Computed values

| formula | symmetry | case | method | remark | mean electron mass [m_e] |
|---|---|---|---|---|---|
| trigonal InKSiF₆ | P312, trigonal | - | r²SCAN | - | 0.82 |
| monoclinic Cd₂Rb₂Te₂Se | C2/m, monoclinic | - | r2SCAN+rVV10 | - | 0.27 |
| tetragonal HfZnCu₂Se₄ | I4̄, tetragonal | - | HSE06 | - | 0.52 |
| tetragonal Bi₂YO₄I | P4/mmm, tetragonal | - | r²SCAN | - | 0.24 |
| trigonal PuYSrO₆ | P3̄1c, trigonal | - | r²SCAN | - | 19.00 |
| GaAl4N5 | I4/m | -1.5% uniaxial strain along [100] | r²SCAN | - | 0.42 |
| Sn2HfSSe5 | P3m1 | - | r2SCAN+rVV10 | - | 0.40 |
| SiTe | Cmc21 | - | r2SCAN+rVV10 | - | 0.25 |
| A-type lutetium(III) oxide | - | - | r²SCAN | - | 0.44 |
| monoclinic AgSeO₃ | P2₁/m, monoclinic | - | EV93 | doubtful | 4.61 |
| tetragonal Hf₄O₄TeS₃ | I4mm, tetragonal | - | LDA | - | 0.37 |
| GaAl4P4N | P1 | - | PBEsol | doubtful | 0.31 |